Calculated properties

Q: What does r2SCAN+rVV10 give for LaPb3(111) (Pm-3m) grown on Ge(111) (Fd-3m)?
A: The shortest distance across is 2.85 Å and the interface dipole is -1.29 eV.

Task: estimate the DFT (r2SCAN) result for the Ta-Ni-Al compound Ta2NiAl3 in #166.
Answer: density of states within about 0.2 eV of the Fermi level 0.479 states/eV per atom, Drude plasma energy (mean over directions) 3.578 eV, Drude plasma energy (in the basal plane) 3.452 eV, Drude plasma energy (along c) 3.818 eV, resistivity times mean free path, ρλ (mean over directions) 15.84 10⁻¹⁶ Ω m² and resistivity times mean free path, ρλ (in the basal plane) 16.47 10⁻¹⁶ Ω m²

Task: estimate the r2SCAN+rVV10 with HSE06 band edges result for Se vacancy in BaAgScTe2Se in Cmcm (remark: further charges may be stable; By its imaginary polar vibration the perfect crystal would distort at 0 K, and these numbers are for the undistorted form).
Answer: emission width at 300 K (electron capture at charge +1) 0.33 eV

Q: What does PET-OMat-S (machine-learned potential) give for CsBe4P3 (cesium beryllium phosphide) in #123 (remark: without LO-TO splitting)?
A: The highest zone-center phonon is 581 cm⁻¹.

Q: What does r2SCAN+rVV10 with HSE06 band edges give for a TiO2(101) (I41/amd)/Gd2Sn2O7(110) (Fd-3m) stack (remark: 4f levels left out)?
A: The valence offset (film less substrate) is -0.04 eV and the conduction offset (film less substrate) is -1.00 eV.

Task: estimate the hybrid DFT (HSE06) result for Ag2AuSbSe4 in #82.
Answer: calculated band gap with spin-orbit coupling 0.00 eV

Task: estimate the r2SCAN+rVV10 with HSE06 band edges result for Pm-3m YPd3(100) on I-42m Cu2CdGeSe4(001) (remark: this method failed a lab check: a barrier's change between two metals on one substrate).
Answer: electron barrier 0.27 eV and hole barrier 0.56 eV

Task: estimate the r2SCAN+rVV10 result for SnVO3F in #4 (remark: the magnetic order is undecided).
Answer: largest atomic moment 1.67 μB and size of the spin polarisation at Fermi level 96 %

Task: estimate the DFT (r2SCAN) result for NiPt3Si4 (nickel platinum silicide) in #11.
Answer: superconducting gap 0.018 meV, London penetration depth 52 nm, coherence length 5600 nm, Sommerfeld coefficient with phonon enhancement 6.4 mJ/(K² mol of formula units), states of both spins at Fermi level 0.25 per eV per atom and plasma energy 4.4 eV

Q: What does DD-RSH-CAM give for the H_i defect in Ca2ZnO3 (calcium zinc oxide) in #36?
A: The transition level above valence band (+1/-1) is 4.70 eV and the transition level below conduction band (+1/-1) is 1.10 eV.

Q: What does HSE06 with independent particles give for Cu2MgIn2S5 (copper magnesium indium sulfide) in #5 (wavelength: 248)?
A: The absorption coefficient at 248 nm on HSE06's bands is 34.22 per μm and the electronic permittivity by independent particles on HSE06's bands is 5.63.

Task: estimate the hybrid DFT (HSE06) result for Cs4NaHg3F12 in Im-3m.
Answer: calculated gap of one spin 4.00 eV

Task: estimate the derived from Berry phases for the Born charges (r2SCAN+U) result for Cs2Fe2ZrMo6O24 in #2.
Answer: largest principal Born charge of Mo 5.27 e

Q: What does r2SCAN+D3(BJ) give for the (1 0 0) surface of ZnP2 (zinc phosphide) in #33 (13.8 Å thick film)?
A: The surface ionization energy is 5.17 eV.

Task: estimate the DFT (r2SCAN) result for Nb4CoAs (niobium cobalt arsenide) in #124 (remark: metallic, and in good metals electrons carry most of the heat).
Answer: bulk over shear modulus 1.91, longitudinal sound speed 6.25 km/s, transverse sound speed 3.47 km/s, mean sound speed 3.87 km/s, Debye temperature 454 K and minimum lattice thermal conductivity 1.1 W/(m K)

Task: estimate the DFT (r2SCAN) result for CoSb2-type RhP2.
Answer: band gap's slope at 300 K (by vibrations at a fixed lattice) -0.32 meV/K, band gap's zero point shift (by vibrations at a fixed lattice) -77 meV and band gap's shift at 300 K (by vibrations at a fixed lattice) -135 meV